crystal & space group & functional & result \\
\hline
NpLi2Cl6 & P4_2/mnm & r2SCAN+U & principal EFG component V_zz at the Li site -0.021 ×10²¹ V/m²; EFG asymmetry parameter η at the Li site 0.73; absolute value of the nuclear quadrupole coupling constant of lithium 0.020 MHz; highest ν_NQR(Li) 0.011 MHz \\
V2W6Mo & P-3m1 & r2SCAN & principal EFG component V_zz at the V site -0.56 ×10²¹ V/m²; EFG asymmetry parameter η at the V site 0.00; absolute value of the nuclear quadrupole coupling constant of vanadium 0.707 MHz; highest ν_NQR(V) 0.152 MHz \\
MnSrTlBr6 & P-3 & r2SCAN+U+rVV10 & principal EFG component V_zz at the Sr site 1.96 ×10²¹ V/m²; EFG asymmetry parameter η at the Sr site 0.00; absolute value of the nuclear quadrupole coupling constant of strontium 14.5 MHz; highest ν_NQR(Sr) 2.41 MHz; principal EFG component V_zz at the Mn site 2.68 ×10²¹ V/m²; EFG asymmetry parameter η at the Mn site 0.00 \\
Sn3Bi4 & P-43m & r2SCAN+rVV10 & principal EFG component V_zz at the Sn site 2.48 ×10²¹ V/m²; EFG asymmetry parameter η at the Sn site 0.00; principal EFG component V_zz at the Bi site -6.89 ×10²¹ V/m²; EFG asymmetry parameter η at the Bi site 0.00; absolute value of the nuclear quadrupole coupling constant of bismuth 70.3 MHz; highest ν_NQR(Bi) 11.7 MHz \\
Sn2Zn3Sr & C2/m & r2SCAN & principal EFG component V_zz at the Sr site 1.24 ×10²¹ V/m²; EFG asymmetry parameter η at the Sr site 0.12; absolute value of the nuclear quadrupole coupling constant of strontium 9.17 MHz; highest ν_NQR(Sr) 1.53 MHz \\
Sn2Sc2Y2O & I4/mmm & r2SCAN & principal EFG component V_zz at the Sn site -0.01 ×10²¹ V/m²; principal EFG component V_zz at the O site 2.40 ×10²¹ V/m²; EFG asymmetry parameter η at the O site 0.00; absolute value of the nuclear quadrupole coupling constant of oxygen 1.49 MHz; highest ν_NQR(O) 0.446 MHz \\
GaPd8Ta2 & Immm & r2SCAN & principal EFG component V_zz at the Ta site -13.9 ×10²¹ V/m²; EFG asymmetry parameter η at the Ta site 0.59; absolute value of the nuclear quadrupole coupling constant of tantalum 1064 MHz; highest ν_NQR(Ta) 220 MHz; principal EFG component V_zz at the Ga site 5.13 ×10²¹ V/m²; EFG asymmetry parameter η at the Ga site 0.94 \\
CoLaP & P6_3/mmc & r2SCAN & principal EFG component V_zz at the La site -10.1 ×10²¹ V/m²; EFG asymmetry parameter η at the La site 0.00; absolute value of the nuclear quadrupole coupling constant of lanthanum 50.2 MHz; highest ν_NQR(La) 10.8 MHz; principal EFG component V_zz at the Co site 5.02 ×10²¹ V/m²; EFG asymmetry parameter η at the Co site 0.00 \\
Bi4Pd & P4/nbm & r2SCAN+rVV10 & principal EFG component V_zz at the Pd site -2.03 ×10²¹ V/m²; EFG asymmetry parameter η at the Pd site 0.00; absolute value of the nuclear quadrupole coupling constant of palladium 32.3 MHz; highest ν_NQR(Pd) 9.70 MHz; principal EFG component V_zz at the Bi site -12.2 ×10²¹ V/m²; EFG asymmetry parameter η at the Bi site 0.53 \\
NiNb2P & P2_1/m & r2SCAN & principal EFG component V_zz at the Ni site -1.40 ×10²¹ V/m²; EFG asymmetry parameter η at the Ni site 0.60; absolute value of the nuclear quadrupole coupling constant of nickel 5.48 MHz; highest ν_NQR(Ni) 2.90 MHz; principal EFG component V_zz at the P site 0.55 ×10²¹ V/m²; EFG asymmetry parameter η at the P site 0.63 \\
Ag3CrF6 & R-3c & r2SCAN+U & principal EFG component V_zz at the F site 7.37 ×10²¹ V/m²; EFG asymmetry parameter η at the F site 0.20 \\
Ca3Pd2In9 & Immm & r2SCAN & principal EFG component V_zz at the Pd site -1.34 ×10²¹ V/m²; EFG asymmetry parameter η at the Pd site 0.79; absolute value of the nuclear quadrupole coupling constant of palladium 21.4 MHz; highest ν_NQR(Pd) 5.87 MHz \\
Pt5Pd2Nb & I4/mmm & r2SCAN & principal EFG component V_zz at the Nb site -2.35 ×10²¹ V/m²; EFG asymmetry parameter η at the Nb site 0.00; absolute value of the nuclear quadrupole coupling constant of niobium 18.2 MHz; highest ν_NQR(Nb) 3.03 MHz; principal EFG component V_zz at the Pd site 1.45 ×10²¹ V/m²; EFG asymmetry parameter η at the Pd site 0.00 \\
ZnCaSi & P6_3/mmc & r2SCAN & principal EFG component V_zz at the Zn site 10.3 ×10²¹ V/m²; EFG asymmetry parameter η at the Zn site 0.00; absolute value of the nuclear quadrupole coupling constant of zinc 30.5 MHz; highest ν_NQR(Zn) 9.14 MHz \\
Ga2IrHf2 & P4/mnc & r2SCAN & principal EFG component V_zz at the Hf site -17.9 ×10²¹ V/m²; EFG asymmetry parameter η at the Hf site 0.32; absolute value of the nuclear quadrupole coupling constant of hafnium 1455 MHz; highest ν_NQR(Hf) 308 MHz; principal EFG component V_zz at the Ga site 1.79 ×10²¹ V/m²; EFG asymmetry parameter η at the Ga site 0.62 \\
Zr5Sb3S & P63/mcm & r2SCAN & principal EFG component V_zz at the Sb site 14.9 ×10²¹ V/m²; EFG asymmetry parameter η at the Sb site 0.22; absolute value of the nuclear quadrupole coupling constant of antimony 195 MHz; highest ν_NQR(Sb) 57.9 MHz; principal EFG component V_zz at the S site -2.74 ×10²¹ V/m²; EFG asymmetry parameter η at the S site 0.00 \\